Simulation summary

r2SCAN run on (11-1)-oriented monoclinic Fe12CN2 surface [C2/c] finished: surface energy = 2.15 J m-2